| compound | symmetry | case | theory | remark | result |
|---|---|---|---|---|---|
| monoclinic ordered HfTaSe3.5Te0.5 | Pm | neutral tantalum vacancy defect (Vac_Ta) (site 2 of 2), 24-atom cell | rVV10 | - | electronic density of states near the Fermi level (within about 0.4 eV) 0.357 states/eV per atom |
| cubic yttrium iron silicide Y3Fe4Si4 | I-43m | neutral yttrium vacancy defect (Vac_Y), 33-atom cell, from the pure elements | WC | doubtful: it includes the strain energy of another functional's geometry | defect formation energy 3.7 eV |
| orthorhombic intermetallic Ag3CuRu2 | Amm2 | - | SevenNet-l3i5 (machine-learned potential) | - | incompressibility 142 GPa |
| tetragonal BaTiO3(100) on cubic CdS(110) | - | - | r2SCAN+rVV10 with HSE06 band edges | - | valence band discontinuity ΔEv (positive if higher in the film) -1.43 eV; conduction band discontinuity ΔEc (positive if higher in the film) -0.26 eV |
| rhombohedral scandium zirconium sulfide Sc2Zr3S9 | R-3m | - | r2SCAN+rVV10 | - | total magnetic moment per atom 0.0 μ_B/atom |
| Hf11N12 | P-3m1 | - | GGA-PBEsol | - | incompressibility 257 GPa |
| rhombohedral CaIn2As2O7 | R32 | - | r²SCAN | - | distance between the nearest arsenic and oxygen atoms 1.79 angstrom; distance between the nearest indium and oxygen atoms 1.96 angstrom; distance between the nearest calcium and oxygen atoms 2.42 angstrom |
| ZrFeCoGe2 | I-4m2 | - | r²SCAN | - | modulus of elasticity in shear 55.3 GPa; modulus of elasticity in tension 147 GPa; Poisson ratio (ν) 0.33; mass per unit volume 7.72 g/cm3; B 147 GPa; elastic anisotropy (universal index) 0.32 |
| cubic Ca3PBr3 | Pm-3m | - | r²SCAN | - | softest optical mode frequency at q = 0 (negative if unstable) 45.95 cm⁻¹; orientation-averaged phonon thermal conductivity at 300 K 2.341 W/mK; isotopically pure lattice thermal conductivity κ_pure at 300 K, averaged over x, y and z 2.370 W/mK |
| orthorhombic Ag2GeS2Te | Imm2 | - | HSE | - | lattice parameter a 4.129 angstrom; b-axis lattice constant 12.05 angstrom; unit cell dimension c 6.145 angstrom; mass per unit volume 5.213 g/cm3; average nearest-neighbor distance ⟨dNN⟩ 2.388 angstrom; shortest center-to-vertex distance in the Te coordination polyhedron 2.658 angstrom |
| triclinic CsTi(SO4)2 | P-1 | - | r2SCAN+U | - | 5p-projected electron count per Cs site in the occupied bands 6.0; occupied Cs 5p band center relative to the valence band maximum -7.56 eV; 3d-projected electron count per Ti site in the occupied bands 2.1; occupied Ti 3d band center relative to the valence band maximum -3.36 eV; 3p-projected electron count per S site in the occupied bands 1.2; occupied S 3p band center relative to the valence band maximum -8.32 eV |
| Li2PbMnI6 | R3 | - | r2SCAN+U+rVV10 shifted to the HSE06 gap | - | threshold energy for direct absorption of 1 per micrometer 3.57 eV; computed absorption edge offset above Eg 0.07 eV; threshold energy for direct absorption of 10 per micrometer 3.78 eV; linear absorption coefficient (direct transitions, 589 nm) 0.00 per μm; ideal solar cell efficiency η (thickness L = 0.5 μm, direct absorption) 1.0 % |
| monoclinic C4H3Cl2NS | P2_1/c | at 3 GPa | PET-OMAD-S+D3(BJ) (machine-learned potential) | without LO-TO splitting | ω_max(Γ) 3162 cm⁻¹ |
| triclinic C4H8Br4STe | P-1 | - | r2SCAN with spin–orbit coupling | - | hole-band spin splitting 0.00 meV; spin-splitting parameter α of the valence band 0.00 eV Å; spin-orbit-induced spin splitting in the conduction band 0.00 meV; linear spin-splitting coefficient of the conduction band 0.00 eV Å |
| tetragonal BaSrCa2P2O | I4mm | - | HSE | - | softest optical mode frequency at q = 0 (negative if unstable) 82.39 cm⁻¹ |
| K2OsRuF12 | C2 | - | GGA-PBEsol | doubtful: a missing or small moment may come from starting with too little spin, or none | ΔHf -2.0 eV atom⁻¹ |
| trigonal CaAs2O6 | P-31m | - | r2SCAN+rVV10 | - | mass per unit volume 4.64 g/cm3; energy above the convex hull of competing phases -84 meV/atom; E_coh per atom 4.83 eV atom⁻¹ |
| monoclinic C6H20Cl2N4O4S | C2/c | - | r2SCAN+rVV10 | - | distance between the nearest hydrogen and nitrogen atoms 1.03 angstrom; distance between the nearest carbon and hydrogen atoms 1.08 angstrom; closest N–N contact distance 1.45 angstrom; distance between the nearest oxygen and sulfur atoms 1.48 angstrom; distance between the nearest carbon and chlorine atoms 1.78 angstrom |
| monoclinic Mn2ZrF8·6H2O | C2/c | - | r2SCAN+U+rVV10 | - | electron density-of-states effective mass 25 mₑ; NC (300 K) 3.1e+21 per cm³; gap to the next-higher conduction band in the same spin channel 0.00 eV; valence-band hole effective mass 40 mₑ; hole DOS mass mdh 22 mₑ; Nv at 300 K 2.6e+21 per cm³ |
| orthorhombic intermetallic RhIn2 | Cmc2_1 | -3% uniaxial strain along [001] | GGA-PBEsol | - | softest optical mode frequency at q = 0 (negative if unstable) 25.65 cm⁻¹ |
| rhombohedral Sr6HoSc(BO3)6 | R-3 | - | r²SCAN | - | Froehlich coupling parameter of the electron polaron 6.23; average ħω_LO 56 meV |
| tetragonal Sr3BN3 | P4/mmm | at 600 K | r²SCAN | - | frequency below which phonons contribute 50% of κL 75 cm⁻¹; frequency below which phonons contribute 90% of κL 255 cm⁻¹ |
| trigonal AcCuAsH | P3m1 | - | r²SCAN | - | E above hull 0.0 meV/atom; E_coh per atom 4.12 eV atom⁻¹; mass per unit volume 8.43 g/cm3; E_form (SOC) -0.959 eV atom⁻¹ |
| monoclinic ordered PbCuCrTe0.5S2.5 | Pm | - | HSEsol | - | cell volume per atom 20 Å³/atom |